First-principles data

- cubic YMgAuGa (space group F-43m): DFT-r2SCAN small-sphere absorption in water over the 400–700 nm range 16 μm²/μm³, small-sphere absorption in water over the 700–1350 nm range 5.6 μm²/μm³
- Sr2InTcO6 (space group P21/c): DFT-r2SCAN shortest Tc–O bond length 1.94 angstrom, shortest In–O bond length 2.12 angstrom, shortest Sr–O bond length 2.51 angstrom
- Rb2LiInH6 (space group Fm-3m): DFT-r2SCAN conduction-band effective mass 0.42 mₑ
- hexagonal RhBO3 (space group P6322), (10-12)-oriented surface: DFT-r2SCAN specific surface energy 1.6 J/m²
- trigonal Ti2NbO6 (space group P-31m): DFT-r2SCAN calculated VBM–CBM gap 0.0 eV
- ZrMo2 Laves phase: PBE+D3 single-crystal elastic constant C33 270 GPa, single-crystal elastic constant C44 68.0 GPa, single-crystal elastic constant C66 68.0 GPa
- orthorhombic Y2NiGa3 (space group Pmm2): DFT-r2SCAN modulus of rigidity 51.0 GPa, elastic modulus (E) 128 GPa, negative ratio of transverse to axial strain 0.25, ρ 6.34 g/cm³, bulk modulus 82.7 GPa, A_U 0.54
- monoclinic Sr5SnS6 (space group C2/m), tin-119 Mössbauer spectra: r²SCAN+rVV10 Sn isomer shift relative to CaSnO3 or SnO2 4.09 mm/s, Sn Mössbauer ΔE_Q 0.00 mm/s, Sn-site V_zz 0.049 ×10²¹ V/m², η_Q(Sn) 0.62